Computed values

Q: What does VASP (PBEsol with hybrid band edges) give for a crystal of ZnTe grown at anion share 0.2 and a temperature of 1000 °C, with phosphorus doping of 10^19.1 per cm³ (remark: in holes, at the solubility limit)?
A: The log₁₀(doping limit/cm⁻³) is 19.37.